At the PET-OMat-S (machine-learned potential) level, InAlAsSb (R3m) shows a cell volume (hexagonal axes) of 356.7 Å³ and a number of formula units Z of 3.

At the r2SCAN+rVV10 level, Y2MnRe3Al4C2 (Fmmm) shows a unit-cell volume of 749.4 Å³ and a number of atoms in the cell of 48.